DFT results

PBE run on cubic potassium hexachloromanganate(IV) (K2MnCl6) (Fm-3m) finished: unit cell volume = 972.0 Å³, number of formula units Z = 4, volume per atom = 27.00 Å³